Calculations on tetragonal CaLaMgZn (P4mm, No. 99) with r²SCAN yield a states at the Fermi level of 0.88 per eV per atom.

With PBEsol+SOC, we obtain for trigonal ZrVBr6 (P-31m, No. 162) a largest spin moment on one atom of 2.363 μB and a largest orbital moment on one atom, in size of 0.006 μB.

Calculations on orthorhombic CsZnCmS3 (Cmcm, No. 63) with r2SCAN+rVV10 yield a nearest neighbours (Zn–S) of 2.30 Å, a nearest neighbours (Cm–S) of 2.79 Å and a nearest neighbours (Cs–S) of 3.51 Å.

With HSE06, we obtain for an oxygen substitutional on nitrogen complexed with a fluorine substitutional on nitrogen (O_{N}–F_{N}) in α-GaN a binding energy (positive if they attract) (F_N(+2) + O_N(+1) → F_N–O_N(+3)) of -0.88 eV and a binding energy (positive if they attract) (F_N(0) + O_N(+1) → F_N–O_N(+1)) of 0.41 eV.

With HSE06, we obtain for monoclinic RbPb2IO6 (P21/c, No. 14) a calculated least direct gap of 3.97 eV, a calculated band gap with spin-orbit coupling of 3.64 eV and a calculated least direct gap with spin-orbit coupling of 3.82 eV.

Calculations on hexagonal BiTeCl (P63mc, No. 186) with r2SCAN and r2SCAN+rVV10 yield a refractive indices for light polarised (across c) of 3.128 and a refractive indices for light polarised (along c) of 2.317.

With r2SCAN + SOC, we obtain for electron transport in orthorhombic BaP10 (Cmc21, No. 36) a Seebeck coefficient at 900 K (doping 1e+18 per cm³) of -752 μV/K, a Seebeck coefficient at 900 K (doping 1e+19 per cm³) of -559 μV/K, a Seebeck coefficient at 900 K (doping 1e+20 per cm³) of -361 μV/K and a Seebeck coefficient at 900 K (doping 1e+21 per cm³) of -163 μV/K.

Calculations on triclinic C38H30Cl2O2P2Ru (P-1, No. 2) with r²SCAN yield a r2SCAN gap without the coupling of 2.81 eV.